First-principles data

DFT (PBEsol) gives Mn4FePtNi4 (P4/m) a unit cell volume (Z = 1) of 121.7 Å³ and a volume per atom of 12.17 Å³.

DFT (PBEsol) predicts that Ta3Fe (Cmcm) has a unit cell volume (Z = 4) of 250.7 Å³.

DFT (r2SCAN) predicts that γ-magnesium orthogermanate has a volume of the conventional unit cell of 559.8 Å³ and a number of atoms in the cell of 56.

r²SCAN+rVV10 predicts that triclinic C14H18F2N6O6 (#2) has a conventional cell volume (Z = 1) of 401.1 Å³.

DFT (PBE) predicts that monoclinic InGaAl2N4 (#8) has a cell volume of 197.2 Å³ and a number of atoms in the cell of 16.

PBE+U predicts that ZrSn3O8 (P3m1) has a volume of the conventional unit cell (12 atoms) of 368.0 Å³.

r²SCAN+D3(BJ)-ATM predicts that C14 Be2Mo has a volume of the conventional unit cell (Z = 4) of 123.3 Å³.

Hartree-Fock predicts that monoclinic Ga2SeS2 (#8) has a unit-cell volume (Z = 4) of 561.1 Å³.

DFT (PBEsol) predicts that trigonal In2GaScN4 (#156) has a conventional cell volume of 113.2 Å³ and a number of formula units Z of 1.

DFT (LDA) predicts that cubic MgZn3Se4 (#215) has a unit-cell volume of 185.0 Å³ and a number of formula units Z of 1.

PET-MAD-S 1.6 (machine-learned potential) predicts that trigonal Sc2GaN3 (#164) has a unit cell volume (Z = 1) of 63.80 Å³.

DFT (r2SCAN) predicts that triclinic Zn8Ga3CrO8N4 (#1) has a volume of the conventional unit cell (24 atoms) of 281.0 Å³.

hybrid DFT (HSE06) gives monoclinic In2AlGaSbAs3 (#8) a unit cell volume of 433.6 Å³, a number of formula units Z of 2 and a volume per atom of 27.10 Å³.

DFT (r2SCAN) gives VPd5Au6 (Cmmm) a cell volume (Z = 2) of 387.4 Å³.

r²SCAN+rVV10 predicts that C10H8Br2N2Zn (C2/c) has a unit cell volume (92 atoms) of 1150 Å³.

DFT (PBEsol) predicts that cubic ScRu2Bi (#225) has a volume of the conventional unit cell of 265.4 Å³, a number of formula units Z of 4 and a volume per atom of 16.59 Å³.

PET-MAD-S 1.6 (machine-learned potential) predicts that tetragonal titanium diselenide (#137) has a conventional cell volume of 131.6 Å³ and a number of atoms in the cell of 6.

rVV10 predicts that orthorhombic iodine bromide (#63) (remark: doubtful: it relaxed to a cell whose proportions differ from the given one's by over 8%) has a unit cell volume (8 atoms) of 292.7 Å³ and a volume per atom of 36.59 Å³.

DFT (PBEsol) predicts that triclinic AuInSe2 (#1) has a volume of the conventional unit cell of 205.4 Å³ and a number of atoms in the cell of 8.

DFT (r2SCAN) predicts that trigonal BaMoPO6 (#149) has a volume of the unit cell (9 atoms) of 123.1 Å³.

DFT (PBEsol) predicts that tetragonal Rb3TlCl4 (#139) has a unit cell volume (Z = 2) of 544.4 Å³.

WC predicts that orthorhombic Tl2InBr3 (#65) has a unit-cell volume of 358.4 Å³ and a number of formula units Z of 2.

DFT (PBEsol) gives Ag3AuIn8 (Ibam) a unit cell volume of 1046 Å³, a number of atoms in the cell of 48 and a volume per atom of 21.79 Å³.

DFT (PBE) predicts that rhombohedral LiCo3Fe3SiGe3 (#160) has a cell volume V (hexagonal axes) of 407.4 Å³ and a number of atoms in the cell of 33.

rVV10 gives triclinic GaSe2 (#2) a conventional cell volume of 158.3 Å³, a number of atoms in the cell of 6 and a volume per atom of 26.39 Å³.

DFT (LDA) gives rhombohedral La2YAlO6 (#148) a cell volume (hexagonal axes, 30 atoms) of 376.6 Å³.

SOGGA gives cubic BaRuIn3 (#221) a unit cell volume (Z = 1) of 134.5 Å³.

DFT (r2SCAN) gives monoclinic K4U3TiN8 (#5) a cell volume of 524.5 Å³, a number of atoms in the cell of 32 and a volume per atom of 16.39 Å³.

PBE+D3(BJ) predicts that trigonal SiSSe (#156) has a cell volume V (3 atoms) of 57.84 Å³.

DFT (LDA) gives AsS2 (C2/m) a unit cell volume (24 atoms) of 473.6 Å³.

DFT (r2SCAN) gives rhombohedral Mg2AlCr3O6(CO3)2 (#146) a cell volume V (hexagonal axes) of 576.6 Å³ and a number of formula units Z of 3.

DFT (r2SCAN) predicts that orthorhombic TiH4As2O9 (#45) has a unit cell volume (64 atoms) of 682.2 Å³.